{"compound": "RbPaO3", "space_group": "Pm-3m", "method": "DFT (r2SCAN)", "nearest neighbours (Pa–O) [Å]": 2.19, "nearest neighbours (Rb–O) [Å]": 3.10}
{"compound": "Li3Mg2SbO6", "space_group": "No. 12", "method": "r2SCAN+rVV10", "depth of the self-trapped hole's level [eV]": 2.36, "hole self-trapping energy [eV]": 0.84}
{"compound": "diiridium trisulfide", "space_group": "No. 167", "method": "r2SCAN+rVV10", "formation energy [eV/atom]": -0.51, "experiment": "Ir2S3 (Pbcn): formation enthalpy = -234 kJ/mol"}
{"compound": "CaAgPb2", "space_group": "P4/nmm", "method": "vdW-DF-cx", "remark": "doubtful", "density of states within about 0.2 eV of the Fermi level [states/eV per atom]": 0.556}
{"compound": "chalcopyrite BeSnP2", "system": "at T = 600 K", "method": "DFT (r2SCAN)", "cubic forces at classical thermal displacements percent of harmonic": 22, "four phonon percent of heat carrying phonons scattering": 15, "tunnelling percent of conductivity": 1}
{"compound": "InAl5As4Bi2", "space_group": "P3m1", "system": "on the lattice of InAl5As4Sb2", "method": "PET-OMAD-S (machine-learned potential)", "elastic constant C44 [GPa]": 19.95, "Poisson's ratio (Hill average)": 0.340, "longitudinal speed of sound in a polycrystal [km/s]": 4.155, "transverse speed of sound in a polycrystal [km/s]": 2.046, "elastic Debye temperature [K]": 232.0}
{"compound": "CaSbAsO6", "space_group": "No. 163", "system": "holes", "method": "r2SCAN + spin-orbit coupling", "remark": "The holes are so heavy that they may hop rather than move in bands, which the calculation assumes", "Seebeck coefficient at 300 K (doping 1e+18 per cm³) [μV/K]": 762, "Seebeck coefficient at 300 K (doping 1e+19 per cm³) [μV/K]": 564, "Seebeck coefficient at 300 K (doping 1e+20 per cm³) [μV/K]": 366, "Seebeck coefficient at 300 K (doping 1e+21 per cm³) [μV/K]": 180}
{"compound": "MnP-type zirconium monotelluride", "space_group": "No. 62", "method": "DFT (r2SCAN)", "compliances at 0 K (S11) [1/TPa]": 14.7, "compliances at 0 K (S22) [1/TPa]": 12.4, "compliances at 0 K (S33) [1/TPa]": 9.93, "compliances at 0 K (S12) [1/TPa]": -6.56, "compliances at 0 K (S13) [1/TPa]": -5.46, "compliances at 0 K (S23) [1/TPa]": -0.83}
{"compound": "Ti3V3Au2", "space_group": "R32", "method": "DFT (r2SCAN)", "remark": "metallic, and in good metals electrons carry most of the heat", "bulk over shear modulus": 1.70, "longitudinal sound speed [km/s]": 5.32, "transverse sound speed [km/s]": 3.06, "mean sound speed [km/s]": 3.39, "Debye temperature [K]": 405, "minimum lattice thermal conductivity [W/(m K)]": 1.0}
{"compound": "melt-quenched amorphous Si-N (19 at.% N, balance Si, mass density 2.289 g cm⁻³)", "method": "r2SCAN+rVV10", "remark": "a learned potential made the glass; this method failed its lab check; its conductivities tend to be low", "Allen-Feldman thermal conductivity at 300 K [W/(m K)]": 0.748, "thermal diffusivity at 300 K [mm²/s]": 0.445}
{"compound": "RbAg(NO3)2", "space_group": "P21/c", "method": "hybrid DFT (HSE06)", "calculated least direct gap [eV]": 4.33, "calculated band gap with spin-orbit coupling [eV]": 4.28}
{"compound": "CsInBr3(010) surface", "space_group": "No. 2", "system": "22.5 Å thick film", "method": "DFT (LDA)", "surface electron affinity [eV]": 3.46}
{"compound": "CaZrO3/LaxBi1−xScO3 (x = 0.5) grown on La0.5Bi0.5ScO3(001)", "method": "a dielectric-dependent hybrid + spin-orbit coupling", "remark": "this method failed a lab check: barrier for electrons", "electron barrier from the first layer into the second [eV]": -0.991}
{"compound": "Cu3SiTe4", "space_group": "I-42m", "system": "Li substituting for Cu (site 2 of 2), 1 in 12", "method": "DFT (r2SCAN)", "lattice constant a [Å]": 5.888, "lattice constant c [Å]": 11.93, "mean distance from the doped site to its 4 nearest neighbours [Å]": 2.642, "change in volume per atom [%]": 0.904}
{"compound": "Cr2TaMoC4", "space_group": "No. 10", "method": "DFT (r2SCAN)", "magnetic moment [μB/atom]": 0.50}
{"compound": "Mg5Zr", "space_group": "No. 12", "method": "DFT (r2SCAN)", "width of hyperbolic range [eV]": 0.00, "mean interband ε2 from 800 to 2500 nm": 48}